First-principles data

AgGaSe2 (I-42d), same cell size and shape as AgGaS2 / r2SCAN meta-GGA / mean distance to the closest neighbouring atom: 2.370 Å / mean distance d_avg of the 4 nearest atoms from the Se site: 2.416 Å
(010)-oriented CoSn4 surface (Ccce), 17.2 Å thick layer / DFT (PBEsol) / mean distance to the closest neighbouring atom: 2.644 Å / vertical distance between the film's topmost and bottommost nuclei: 14.30 Å / shortest interatomic distance: 2.605 Å
Sn2Hg2SeTe3 (R-3m), on the lattice of Pb2Hg2SeTe3 / r2SCAN meta-GGA / mean distance to the closest neighbouring atom: 3.063 Å / mean distance d_avg of the 6 nearest atoms from the Sn site: 3.154 Å
Zr4PdAg (Cmmm), on the lattice of Zr4PdCu / r2SCAN meta-GGA / mean distance to the closest neighbouring atom: 2.914 Å / mean distance d_avg of the 12 nearest atoms from the Ag site: 3.021 Å
(100)-oriented MgCd2S2Se surface (Imm2), 6.2 Å thick layer / HSE06 hybrid DFT / mean distance to the closest neighbouring atom: 2.480 Å / vertical distance between the film's topmost and bottommost nuclei: 4.620 Å / shortest interatomic distance: 2.421 Å
SrBi2O6 (P-31m), ε_biax = +4.5% in the (10-10) plane, all other strains zero / HSE06 hybrid DFT / mean distance to the closest neighbouring atom: 2.173 Å / d_min(Sr–first shell): 2.675 Å / first-shell Sr bond distance (max.): 2.744 Å
Sc2SbBi (P63/mmc), ε_biax = +1.5% in the (0001) plane, all other strains zero / r2SCAN meta-GGA / mean distance to the closest neighbouring atom: 2.991 Å / d_min(Sb–first shell): 2.969 Å / first-shell Sb bond distance (max.): 2.969 Å
Ga4P2AsSb (P3m1), ε_biax = +3% in the (0001) plane, all other strains zero / r2SCAN meta-GGA / mean distance to the closest neighbouring atom: 2.450 Å / d_min(P–first shell): 2.378 Å / first-shell P bond distance (max.): 2.486 Å